Computed values

HSE06 predicts that the Mg_{Hf}–Ti_{Hf} complex in monoclinic HfO2 [P21/c] (remark: the host may rearrange around Mg_Hf(+2)) has a binding energy Eb for Fermi level at the host's own trapped hole's level (positive means attraction) of -0.37 eV.

r2SCAN+rVV10 gives CuAu3 (111) grown on BaAgSb (0001) a minimum interfacial distance of 3.19 Å and an interface dipole of 3.63 eV.

r2SCAN gives MnCoAs2 [P-3m1] a ρλ along the worst axis of 18.5 ×10⁻¹⁶ Ω m² and a spin polarization of the current of 65 %.

LDA gives In_{Ga} in CGa2V3 [P4132] (1 in 8) a theoretical HOMO-LUMO gap of 0.000 eV.

r2SCAN shifted to the HSE06 gap predicts that O7Pr2Sn2 pyrochlore has an energy at which direct absorption first reaches 10 per micrometre of 5.69 eV, a coefficient of direct absorption for 589 nm light of 0.00 per μm and an ideal solar cell efficiency for a 0.5 μm thick absorber with direct absorption only of 0.0 %.

r2SCAN gives Au8Cu2Sc [C2/m] a bare Drude plasma energy of 4.95 eV, a minimum unscreened plasma energy over polarizations of 4.63 eV, a plasmonic FOM (−Re ε/Im ε) at 633 nm of 0.54, a solar absorptance of an opaque sample of 34 %, a visible light transmittance of a 10 nm film of 27 % and a hyperbolic bandwidth of 0.00 eV.

r2SCAN predicts that Al4IrLaPd2 [R-3m] has an imaginary dielectric function ε2 (interband only) at 0.5 eV of 36, an imaginary dielectric function ε2 (interband only) at 0.75 eV of 45, an imaginary dielectric function ε2 (interband only) at 1 eV of 35, an imaginary dielectric function ε2 (interband only) at 1.25 eV of 22, an imaginary dielectric function ε2 (interband only) at 1.5 eV of 18 and an imaginary dielectric function ε2 (interband only) at 2 eV of 13.

MS-B86bl gives CaGeHgSr [I-4m2] a formation energy referenced to the Fm-3m phases of Sr2HgGe and Ca2HgGe of 12.77 meV per atom.